## CSi5 (I-4m2)
PBEsol results
remark: doubtful
electronic density of states near the Fermi level (within about 0.2 eV): 0.067 states/eV per atom

## ScLiRb2Br6 (Fm-3m)
r2SCAN results
net magnetization: 0.00 μB per atom